Computed values

Q: What does r2SCAN+rVV10 give for GaKRb2As2 [#72]?
A: The mean atoms-in-molecules (AIM) basin volume for Rb is 32.5 Å^3, the mean atoms-in-molecules (AIM) basin volume for K is 22.1 Å^3, the mean atoms-in-molecules (AIM) basin volume for Ga is 17.0 Å^3 and the mean atoms-in-molecules (AIM) basin volume for As is 44.3 Å^3.

Task: estimate the r2SCAN+rVV10 result for Cs2Np2VSe6 [C2/m].
Answer: mean atoms-in-molecules (AIM) basin volume for Cs 37.9 Å^3, mean atoms-in-molecules (AIM) basin volume for Np 20.4 Å^3, mean atoms-in-molecules (AIM) basin volume for V 12.4 Å^3 and mean atoms-in-molecules (AIM) basin volume for Se 35.5 Å^3